First-principles data

| crystal | space group | functional | bulk modulus B [GPa] |
|---|---|---|---|
| ZrPdAuIn | F-43m, #216 | optB88-vdW | 138 |
| Cu2SiS3 | Imm2, #44 | DFT-PBEsol | 94 |